r2SCAN + spin-orbit coupling run on BiInO2 (P63/mmc) (remark: The undoped crystal's own electrons and holes change the coefficient by 10 μV/K or more up to 10²¹ per cm³ at 300 K, up to 10²¹ at 600 K and up to 10²¹ at 900 K, and the second set's often at heavier doping and lower temperature too. Those values, of which some even have their sign reversed, hang on the overlap, and on giving electrons and holes the same relaxation time. r2SCAN can close a real gap) finished: thermopower S (undoped, a direction, 300 K) = 1 μV/K, thermopower S (undoped, a direction, 600 K) = 2 μV/K, thermopower S (undoped, a direction, 900 K) = 3 μV/K, intrinsic Seebeck coefficient along the c axis at 300 K = -7 μV/K, intrinsic Seebeck coefficient along the c axis at 600 K = -16 μV/K, intrinsic Seebeck coefficient along the c axis at 900 K = -24 μV/K
HSE06 + spin-orbit coupling run on MgSe0.0625S0.9375/ZnTe0.1875S0.8125 heterojunction, (001) orientation, at the in-plane lattice constant of GaAs finished: conduction band discontinuity ΔE_c (positive if higher in ZnTe0.1875S0.8125) = -0.438 eV, valence band discontinuity ΔE_v (positive if higher in MgSe0.0625S0.9375) = -1.597 eV, computed band gap of MgSe0.0625S0.9375 = 4.348 eV, computed band gap of ZnTe0.1875S0.8125 = 2.313 eV
r2SCAN+rVV10 run on melt-quenched amorphous 72.2TiO2–15.5SiO2–9.3GeO2–3.1La2O3 (mol%) (remark: a learned potential made the glass) finished: specific mass = 3.83 g/cm³
mTASK run on pyrite-type ZnO2, +3% strain applied along the [111] axis finished: computed E_g (direct) = 4.125 eV
HSE06+BSE run on t-HfO2 finished: E_B of the lowest-lying direct exciton = 0.405 eV, index of refraction at 589 nm (excitons included) = 2.249; vs experimental value: HfO2 (phase not stated): refractive index 1.95 (infrared)
r2SCAN run on spinel MgRh2O4 (Fd-3m), at T = 300 K finished: median free path ℓ of the phonons that carry heat = 210 nm, median v_g of heat-carrying phonons = 3.4 km s⁻¹, median lifetime of heat-carrying phonons = 53 ps
r2SCAN-L run on Cu3Al (P63/mmc) finished: average DOS within approximately ±0.2 eV of the Fermi level = 0.317 states/eV per atom
r2SCAN+rVV10 run on film of CuSe2 (010) on Al6Ge5 (10-11) finished: d_min (film–substrate) = 2.36 Å, interface dipole (ID) = 0.56 eV
PBEsol run on Ca2PdIrIn (Pmmm), superlattice with 1/1 periodicity finished: average DOS within approximately ±0.4 eV of the Fermi level = 0.463 states/eV per atom
r2SCAN run on GaSiP3 (Pnma) finished: principal component of the electric field gradient at the gallium site = -7.46 ×10²¹ V/m², EFG asymmetry parameter η at the Ga site = 0.12, unsigned quadrupole coupling constant (QCC) of Ga = 30.8 MHz, highest Ga NQR frequency = 15.4 MHz, principal component of the electric field gradient at the silicon site = -0.54 ×10²¹ V/m², EFG asymmetry parameter η at the Si site = 0.52
PBEsol run on Ca5In2 (C2/c), Zn_In, 1 in every 8 substituted finished: average DOS within approximately ±0.4 eV of the Fermi level = 0.722 states/eV per atom
HSE06+BSE run on Sc2O3 (C2/m) finished: E_B of the lowest-lying direct exciton = 0.696 eV, lowest dipole-allowed exciton energy = 5.044 eV, index of refraction at 589 nm (excitons included) = 2.070; vs experimental value: Sc2O3 (Ia-3): refractive index 1.91